We ran DFT (r2SCAN) on Ba2NiGe3 [P-62m] and found that its magnetic moment is 0.00 μB per formula unit. When Ga4Bi3As [P-43m] is calculated with r2SCAN+rVV10, the magnetic moment is 0.00 μB per formula unit. We ran PBE+U on EuNi10Ga3 [Fmm2, no. 42] (remark: another spin order may be lower) and found that its magnetic moment is 6.34 μB per formula unit. We ran DFT (PBEsol) on Mg2FePtO6 [R-3, no. 148] (remark: another spin order may be lower) and found that its magnetic moment is 2.0 μB per formula unit.